First-principles data

crystal, symmetry, method, cell volume (Z = 1) [Å³], volume per atom [Å³]
V6Cu2CO, P4/mmm, PBE, 121.4, 12.14